Computed values

At the r2SCAN+U fit to orders level, TiVF$_6$ (R$\bar{3}$) (transition: Curie) shows a Curie-Weiss temperature from energy mapping of 89 K, a magnon bandwidth W from a fit to the energies of magnetic configurations of 22 meV and a D$_{sw}$ (energy-mapping method) of 104 meV Å².